Computed values

With r²SCAN+U, we obtain for Ba₃FeRhO₆ (barium iron rhodium oxide) in R3̄c, rhombohedral a lattice vibrational free energy at 50 K of 51 meV/atom, a lattice vibrational free energy at 100 K of 49 meV/atom, a lattice vibrational free energy at 200 K of 36 meV/atom, a lattice vibrational free energy at 298 K of 15 meV/atom, a lattice vibrational free energy at 600 K of -89 meV/atom and a lattice vibrational free energy at 1000 K of -285 meV/atom.